crystal, space group, method, optimal orientation-averaged p-type S²σ from a model fitted to full e-ph matrix elements [μW/(cm K²)]
PbCl2-type BaBrCl, No. 62, "a model fitted to full electron-phonon transport (PBEsol, on bands fitted to HSE06's, with spin-orbit coupling)", 0.9